## Ir6RuTi (#123)
r²SCAN results
average QTAIM atomic volume of Ti: 8.3 Å3
average QTAIM atomic volume of Ru: 12.4 Å3
average QTAIM atomic volume of Ir: 15.5 Å3

## O24P6Sn3W (#146)
r²SCAN results
average QTAIM atomic volume of Sn: 9.3 Å3
average QTAIM atomic volume of W: 8.6 Å3
average QTAIM atomic volume of P: 2.7 Å3
average QTAIM atomic volume of O: 16.2 Å3

## Y5Ge6 (Cmmm)
r²SCAN results
average QTAIM atomic volume of Y: 16.9 Å3
average QTAIM atomic volume of Ge: 26.9 Å3

## BaAg5 (P6/mmm)
r²SCAN results
average QTAIM atomic volume of Ba: 27.2 Å3
average QTAIM atomic volume of Ag: 21.8 Å3

## CsLaS2 (#166)
r2SCAN+rVV10 results
average QTAIM atomic volume of Cs: 37.8 Å3
average QTAIM atomic volume of La: 21.7 Å3
average QTAIM atomic volume of S: 34.9 Å3

## La2MgFeC (P4/mmm)
r²SCAN results
average QTAIM atomic volume of La: 26.4 Å3
average QTAIM atomic volume of Mg: 25.1 Å3
average QTAIM atomic volume of Fe: 20.4 Å3
average QTAIM atomic volume of C: 15.3 Å3

## In2Pd9Sn (#123)
r²SCAN results
average QTAIM atomic volume of Pd: 16.4 Å3
average QTAIM atomic volume of In: 14.7 Å3
average QTAIM atomic volume of Sn: 15.3 Å3

## Bi3Ca6O (#36)
r2SCAN+rVV10 results
average QTAIM atomic volume of Ca: 17.5 Å3
average QTAIM atomic volume of Bi: 67.4 Å3
average QTAIM atomic volume of O: 22.8 Å3

## AgRuY2 (#123)
r²SCAN results
average QTAIM atomic volume of Y: 15.6 Å3
average QTAIM atomic volume of Ru: 28.7 Å3
average QTAIM atomic volume of Ag: 25.9 Å3

## CoMgO6Te (#149)
r2SCAN+U results
average QTAIM atomic volume of Mg: 5.0 Å3
average QTAIM atomic volume of Co: 6.6 Å3
average QTAIM atomic volume of Te: 8.4 Å3
average QTAIM atomic volume of O: 12.5 Å3

## Li3Mn2S6Ta (#12)
r²SCAN results
average QTAIM atomic volume of Li: 3.7 Å3
average QTAIM atomic volume of Mn: 11.1 Å3
average QTAIM atomic volume of Ta: 11.8 Å3
average QTAIM atomic volume of S: 26.8 Å3

## Br6KRb2Tl (#14)
r2SCAN+rVV10 results
average QTAIM atomic volume of Rb: 29.4 Å3
average QTAIM atomic volume of K: 21.0 Å3
average QTAIM atomic volume of Tl: 19.3 Å3
average QTAIM atomic volume of Br: 42.7 Å3

## CrFO (#14)
r2SCAN+U results
average QTAIM atomic volume of Cr: 7.9 Å3
average QTAIM atomic volume of O: 11.9 Å3
average QTAIM atomic volume of F: 11.5 Å3

## Au4Er (#87)
r²SCAN results
average QTAIM atomic volume of Er: 13.7 Å3
average QTAIM atomic volume of Au: 20.0 Å3

## Zn3(BO3)2 (zinc orthoborate) (#2)
r²SCAN results
average QTAIM atomic volume of Zn: 10.6 Å3
average QTAIM atomic volume of B: 1.5 Å3
average QTAIM atomic volume of O: 14.9 Å3

## Al2GaRhSc3Sn2 (#38)
r²SCAN results
average QTAIM atomic volume of Sc: 12.2 Å3
average QTAIM atomic volume of Rh: 29.8 Å3
average QTAIM atomic volume of Ga: 18.8 Å3
average QTAIM atomic volume of Al: 10.8 Å3
average QTAIM atomic volume of Sn: 33.8 Å3

## Ra3(AsO4)2 (R-3m)
r²SCAN results
average QTAIM atomic volume of Ra: 26.4 Å3
average QTAIM atomic volume of As: 7.7 Å3
average QTAIM atomic volume of O: 15.6 Å3

## Zr2Co (Pnma)
r²SCAN results
average QTAIM atomic volume of Zr: 16.4 Å3
average QTAIM atomic volume of Co: 22.9 Å3

## Ga2LaYZn2 (#156)
r²SCAN results
average QTAIM atomic volume of La: 23.9 Å3
average QTAIM atomic volume of Y: 16.2 Å3
average QTAIM atomic volume of Zn: 20.3 Å3
average QTAIM atomic volume of Ga: 24.4 Å3

## Ba2Pd4ZnIn3 (P-4m2)
r²SCAN results
average QTAIM atomic volume of Ba: 26.6 Å3
average QTAIM atomic volume of Pd: 25.2 Å3
average QTAIM atomic volume of Zn: 18.4 Å3
average QTAIM atomic volume of In: 22.5 Å3

## Cs2Pd2RhS4 (#69)
r2SCAN+rVV10 results
average QTAIM atomic volume of Cs: 35.4 Å3
average QTAIM atomic volume of Pd: 18.8 Å3
average QTAIM atomic volume of Rh: 18.9 Å3
average QTAIM atomic volume of S: 26.1 Å3

## MnN4ReSr2 (#59)
r²SCAN results
average QTAIM atomic volume of Sr: 17.6 Å3
average QTAIM atomic volume of Mn: 13.7 Å3
average QTAIM atomic volume of Re: 14.2 Å3
average QTAIM atomic volume of N: 15.7 Å3

## Co4Ge12Ho7In (#83)
r²SCAN results
average QTAIM atomic volume of Ho: 16.2 Å3
average QTAIM atomic volume of Co: 13.8 Å3
average QTAIM atomic volume of In: 26.0 Å3
average QTAIM atomic volume of Ge: 20.4 Å3

## Al(HPO4)(H2PO4)·H2O (#14)
r2SCAN+rVV10 results
average QTAIM atomic volume of Al: 3.1 Å3
average QTAIM atomic volume of H: 1.5 Å3
average QTAIM atomic volume of P: 2.7 Å3
average QTAIM atomic volume of O: 15.2 Å3